Computed values

Q: What does GGA-PBEsol give for Cd4Mg3S6Se (space group R3m, #160)?
A: The unit cell volume (hexagonal axes, Z = 3) is 1021 Å³.

Q: What does r2SCAN0 give for InGa4AlNP5 (space group Cm, #8)?
A: The unit cell volume is 460.0 Å³ and the number of formula units Z is 2.

Task: estimate the optB88-vdW result for cinnabar HgTe.
Answer: unit cell volume (6 atoms) 198.3 Å³ and volume per atom 33.06 Å³

Q: What does r2SCAN meta-GGA give for YAu2Cu3O6 (space group C2/m, #12)?
A: The unit cell volume is 359.2 Å³ and the number of atoms in the cell is 24.